Task: estimate the PET-OMAD-S (machine-learned potential) result for TaReMoP3 (P-6, No. 174) (remark: without LO-TO splitting).
Answer: highest phonon wavenumber at q = 0 (without LO–TO splitting) 414 1/cm

Task: estimate the PBEsol result for InBPSb (R3m) (remark: without LO-TO splitting).
Answer: highest phonon wavenumber at q = 0 (without LO–TO splitting) 681 1/cm

Q: What does PBEsol give for InGaBP3 (Imm2, No. 44) (remark: without LO-TO splitting)?
A: The highest phonon wavenumber at q = 0 (without LO–TO splitting) is 626 1/cm.

Q: What does PBEsol give for Au3Pb (Pm-3m, No. 221) (remark: without LO-TO splitting)?
A: The highest phonon wavenumber at q = 0 (without LO–TO splitting) is 113 1/cm.

Q: What does PET-MAD-S 1.6 (machine-learned potential) give for HfWC2 (P4/mmm, No. 123) (remark: without LO-TO splitting)?
A: The highest phonon wavenumber at q = 0 (without LO–TO splitting) is 664 1/cm.

Task: estimate the PBEsol result for Ga3AlAs4 (R3m) (remark: without LO-TO splitting).
Answer: highest phonon wavenumber at q = 0 (without LO–TO splitting) 367 1/cm

Task: estimate the r2SCAN result for Ti2CuAl (P4/mmm) (remark: without LO-TO splitting).
Answer: highest phonon wavenumber at q = 0 (without LO–TO splitting) 320 1/cm

Q: What does MACE-MPA-0 (machine-learned potential) give for TaCo2Al (P4/mmm, No. 123) (remark: doubtful: it relaxed to a cell whose proportions differ from the given one's by over 8%; without LO-TO splitting)?
A: The highest phonon wavenumber at q = 0 (without LO–TO splitting) is 311 1/cm.